Task: estimate the HSE06 result for Au2Cu3NiGa2 in Amm2.
Answer: cell volume (16 atoms) 223.4 Å³